DFT results

compound, space group, functional, magnetization M [μ_B/atom]
SrCrO2, Cmcm, r2SCAN+U, 0.00
BaCu2O4, I41/a, r2SCAN, 0.00